Ge1 Hf1 Ni2 O6 in R3 | r²SCAN+U | E_hull 88 meV per atom | ρ 7.47 g/cm^3 | formation energy per atom including spin-orbit coupling -2.191 eV atom⁻¹
Am3 O10 U2 in C2/m | r²SCAN+U | plasma frequency 1.02 eV | rms electron group velocity at EF 1.08 ×10⁵ m/s | ρ0 × λ 55.9 ×10⁻¹⁶ Ω m² | lowest Drude plasma frequency 0.69 eV | maximum Drude plasma frequency 1.36 eV | ρλ along the most favorable axis 35.7 ×10⁻¹⁶ Ω m²
Al9 La5 in R-3m | r2SCAN meta-GGA | average volume per atom 23.6 A^3/atom
Bi1 Ca2 Na3 O6 in Fddd | r2SCAN meta-GGA | energy offset between the first and second valence bands 0.00 eV